Simulation summary

compound; space group; theory; remark; result
verbeekite (palladium diselenide); -; HSE06+SOC; -; "undoped conductivity over relaxation time (600 K) 0.033 ×10¹⁸ per Ω m s; undoped conductivity over relaxation time (900 K) 0.56 ×10¹⁸ per Ω m s"
zirconium pentatelluride; Cmcm; r²SCAN+SOC; The undoped crystal's own electrons and holes change the coefficient by 10 μV/K or more up to 10¹⁹ per cm³ at 300 K, up to 10²⁰ at 600 K and up to 10²⁰ at 900 K, and the second set's often at heavier doping and lower temperature too. Those values, of which some even have their sign reversed, hang on the gap, and on giving electrons and holes the same relaxation time. r2SCAN usually makes a gap too narrow. HSE06 gives these bands a gap of 0.07 eV; "undoped conductivity over relaxation time (600 K) 7.9 ×10¹⁸ per Ω m s; undoped conductivity over relaxation time (900 K) 18 ×10¹⁸ per Ω m s"
Ba5As2OS; Cmc21; HSE06+SOC; -; "undoped conductivity over relaxation time (a, 600 K) 0.00014 ×10¹⁸ per Ω m s; undoped conductivity over relaxation time (a, 900 K) 0.0089 ×10¹⁸ per Ω m s; undoped conductivity over relaxation time (b, 600 K) 1.5e-05 ×10¹⁸ per Ω m s; undoped conductivity over relaxation time (b, 900 K) 0.00081 ×10¹⁸ per Ω m s; undoped conductivity over relaxation time (c, 600 K) 7.2e-05 ×10¹⁸ per Ω m s; undoped conductivity over relaxation time (c, 900 K) 0.0050 ×10¹⁸ per Ω m s"
SrCuAs; P63/mmc; r²SCAN+SOC; The undoped crystal's own electrons and holes change the coefficient by 10 μV/K or more up to 10¹⁹ per cm³ at 300 K, up to 10¹⁹ at 600 K and up to 10²⁰ at 900 K, and the second set's often at heavier doping and lower temperature too. Those values hang on the gap, and on giving electrons and holes the same relaxation time. r2SCAN usually makes a gap too narrow. HSE06 gives these bands a gap of 0.49 eV; "undoped conductivity over relaxation time (300 K) 0.59 ×10¹⁸ per Ω m s; undoped conductivity over relaxation time (600 K) 3.2 ×10¹⁸ per Ω m s; undoped conductivity over relaxation time (900 K) 7.4 ×10¹⁸ per Ω m s"
LiIrSn4; I4/mcm; HSE06+SOC; -; "undoped conductivity over relaxation time (a, 300 K) 65 ×10¹⁸ per Ω m s; undoped conductivity over relaxation time (a, 600 K) 68 ×10¹⁸ per Ω m s; undoped conductivity over relaxation time (a, 900 K) 72 ×10¹⁸ per Ω m s; undoped conductivity over relaxation time (c, 300 K) 240 ×10¹⁸ per Ω m s; undoped conductivity over relaxation time (c, 600 K) 280 ×10¹⁸ per Ω m s; undoped conductivity over relaxation time (c, 900 K) 320 ×10¹⁸ per Ω m s"
α-sodium monouranate; -; r²SCAN+SOC; -; "undoped conductivity over relaxation time (a, 900 K) 3.3e-05 ×10¹⁸ per Ω m s; undoped conductivity over relaxation time (b, 900 K) 5.9e-05 ×10¹⁸ per Ω m s; undoped conductivity over relaxation time (c, 900 K) 0.00020 ×10¹⁸ per Ω m s"
HfZrTiNi2Pd2As4; Pm; r²SCAN+SOC; The undoped crystal's own electrons and holes change the coefficient by 10 μV/K or more up to 10²⁰ per cm³ at 300 K, up to 10²¹ at 600 K and up to 10²¹ at 900 K, and the second set's often at heavier doping and lower temperature too. Those values, of which some even have their sign reversed, hang on the overlap, and on giving electrons and holes the same relaxation time. r2SCAN can close a real gap. HSE06 gives these bands no gap; "undoped conductivity over relaxation time (300 K) 13 ×10¹⁸ per Ω m s; undoped conductivity over relaxation time (600 K) 17 ×10¹⁸ per Ω m s; undoped conductivity over relaxation time (900 K) 21 ×10¹⁸ per Ω m s"
AgPtAsS2; Cmc21; r²SCAN+SOC; The undoped crystal's own electrons and holes change the coefficient by 10 μV/K or more up to 10¹⁸ per cm³ at 300 K, up to 10¹⁹ at 600 K and up to 10²⁰ at 900 K, and the second set's often at heavier doping and lower temperature too. Those values, of which some even have their sign reversed, hang on the gap, and on giving electrons and holes the same relaxation time. r2SCAN usually makes a gap too narrow. HSE06 gives these bands a gap of 0.69 eV; "undoped conductivity over relaxation time (a, 300 K) 0.040 ×10¹⁸ per Ω m s; undoped conductivity over relaxation time (a, 600 K) 0.90 ×10¹⁸ per Ω m s; undoped conductivity over relaxation time (a, 900 K) 3.4 ×10¹⁸ per Ω m s; undoped conductivity over relaxation time (b, 300 K) 0.021 ×10¹⁸ per Ω m s; undoped conductivity over relaxation time (b, 600 K) 0.46 ×10¹⁸ per Ω m s; undoped conductivity over relaxation time (b, 900 K) 1.8 ×10¹⁸ per Ω m s"
scandium(III) telluride; Fddd; r²SCAN+SOC; The undoped crystal's own electrons and holes change the coefficient by 10 μV/K or more up to 10¹⁹ per cm³ at 300 K, up to 10²⁰ at 600 K and up to 10²⁰ at 900 K, and the second set's often at heavier doping and lower temperature too. Those values, of which some even have their sign reversed, hang on the overlap, and on giving electrons and holes the same relaxation time. r2SCAN can close a real gap. HSE06 gives these bands a gap of 0.26 eV; "undoped conductivity over relaxation time (300 K) 2.6 ×10¹⁸ per Ω m s; undoped conductivity over relaxation time (600 K) 5.8 ×10¹⁸ per Ω m s; undoped conductivity over relaxation time (900 K) 9.5 ×10¹⁸ per Ω m s"
YInSe2; R-3m; r²SCAN+SOC; The undoped crystal's own electrons and holes change the coefficient by 10 μV/K or more up to 10¹⁸ per cm³ at 900 K, and the second set's often at heavier doping and lower temperature too. Those values hang on the gap, and on giving electrons and holes the same relaxation time. r2SCAN usually makes a gap too narrow. HSE06 gives these bands a gap of 1.15 eV; "undoped conductivity over relaxation time (600 K) 0.0018 ×10¹⁸ per Ω m s; undoped conductivity over relaxation time (900 K) 0.056 ×10¹⁸ per Ω m s"
SrGa2Te4; Cccm; HSE06+SOC; -; "undoped conductivity over relaxation time (600 K) 0.00089 ×10¹⁸ per Ω m s; undoped conductivity over relaxation time (900 K) 0.026 ×10¹⁸ per Ω m s"
MoNiP8; P-31c; r²SCAN+SOC; The undoped crystal's own electrons and holes change the coefficient by 10 μV/K or more up to 10²¹ per cm³ at 300 K, up to 10²¹ at 600 K and up to 10²¹ at 900 K, and the second set's often at heavier doping and lower temperature too. Those values hang on the overlap, and on giving electrons and holes the same relaxation time. r2SCAN can close a real gap. HSE06 gives these bands no gap; "undoped conductivity over relaxation time (300 K) 38 ×10¹⁸ per Ω m s; undoped conductivity over relaxation time (600 K) 48 ×10¹⁸ per Ω m s; undoped conductivity over relaxation time (900 K) 59 ×10¹⁸ per Ω m s"